Simulation summary

Calculations on monoclinic NaMnF4 (P21/c, monoclinic) with PET-OMat-S (machine-learned potential) yield a unit cell volume of 163.4 Å³ and a number of formula units Z of 2.